{"compound": "In3AlGa2As6", "space_group": "P31m", "method": "PBEsol", "unit cell volume (Z = 1) [Å³]": 304.8}
{"compound": "4H diamond (C)", "method": "non-SCC DFTB+LJ (tight binding)", "unit cell volume [Å³]": 46.50, "number of atoms in the cell": 8}